Compound	Space group	Functional	Result
EuPbTi2O6	P4/mmm	GGA-PBEsol	volume of the conventional unit cell (10 atoms) 118.6 Å³
TiNb2Ga	P42/mmc	r2SCAN+D3(BJ)-ATM+SOC	volume of the conventional unit cell (8 atoms) 133.7 Å³
Ga3AlN3As	Cm	N12	volume of the conventional unit cell (16 atoms) 211.9 Å³
KFe2As2	I4/mmm	r²SCAN	volume of the conventional unit cell 216.7 Å³; number of formula units Z 2
HfSiO4	P-421m	revTPSS	volume of the conventional unit cell 121.4 Å³; number of atoms in the cell 12; volume per atom 10.11 Å³
Hf6CoS2	P-62m	r2SCAN+rVV10	volume of the conventional unit cell 156.7 Å³; number of atoms in the cell 9
Sr2PtNiO6	R-3	GGA-PBEsol	volume of the conventional unit cell (hexagonal axes, 30 atoms) 348.8 Å³; volume per atom 11.63 Å³
NaInTiF6	P312	GGA-PBEsol	volume of the conventional unit cell (9 atoms) 152.1 Å³
LaBi3Fe4O12	Pm	r2SCAN+U	volume of the conventional unit cell (Z = 1) 241.8 Å³; volume per atom 12.09 Å³
Cd3HgS4	Amm2	r²SCAN	volume of the conventional unit cell 408.7 Å³; number of formula units Z 2; volume per atom 25.55 Å³
bixbyite In2O3	-	GGA-PBEsol	volume of the conventional unit cell 1053 Å³; number of formula units Z 16; volume per atom 13.16 Å³
cubic double perovskite Sr2WCdO6	-	r2SCAN+D3(BJ)	volume of the conventional unit cell (40 atoms) 551.7 Å³